{"compound": "Zn28PdO30", "space_group": "No. 157", "method": "r2SCAN", "unit-cell volume [Å³]": 691.5, "number of formula units Z": 1}
{"compound": "HgBe3S2Se2", "space_group": "No. 35", "method": "HISS", "volume of the conventional unit cell (16 atoms) [Å³]": 290.9, "volume per atom [Å³]": 18.18}
{"compound": "Lu6IrO12", "space_group": "No. 148", "method": "HISS", "conventional cell volume (hexagonal axes, 57 atoms) [Å³]": 724.6}
{"compound": "Na6PdAu2", "space_group": "R-3m", "method": "r2SCAN", "unit cell volume (hexagonal axes) [Å³]": 644.2, "number of atoms in the cell": 27}